Computed values

## moschelite (HgI) (I4/mmm)
SevenNet-0+D3(BJ) (machine-learned potential) results
conventional cell volume (8 atoms): 281.2 Å³

## TiCu4As2P2 (R-3m)
r2SCAN+rVV10 results
volume of the unit cell (hexagonal axes): 853.2 Å³
number of atoms in the cell: 54

## cubic PtRh3Al4 (Im-3m)
OFR2 results
volume of the unit cell (16 atoms): 214.8 Å³

## tetragonal CsRbLi2S2 (P4mm)
PBE0 results
unit cell volume: 150.2 Å³
number of formula units Z: 1
volume per atom: 25.04 Å³

## rhombohedral Hg2Zn5S6Se (R3m)
DFT-PBE results
unit cell volume (hexagonal axes): 941.9 Å³
number of formula units Z: 3

## monoclinic Zn2Ge2Sb3As (C2)
MACE-MPA-0 (machine-learned potential) results
unit cell volume (16 atoms): 444.9 Å³

## TaWGa6 (C2/m)
DFT-r2SCAN results
cell volume V: 244.8 Å³
number of formula units Z: 2

## trigonal Ni5AuIn9 (P31m)
PET-OMat-S (machine-learned potential) results
unit cell volume (Z = 1): 284.6 Å³

## orthorhombic WMo3S8 (Pmm2)
PBE+D3(BJ) results
cell volume V: 207.7 Å³
number of formula units Z: 1

## tetragonal Cu2S (P4_32_12)
DFT-PBEsol results
unit cell volume: 168.8 Å³
number of atoms in the cell: 12
volume per atom: 14.07 Å³

## triclinic CsSeO4 (P-1)
DFT-HSE06 results
unit cell volume (12 atoms): 261.5 Å³

## tetragonal K2ScAlF4Cl4 (I4/mmm)
DFT-HSE06 results
volume of the conventional unit cell (Z = 2): 491.3 Å³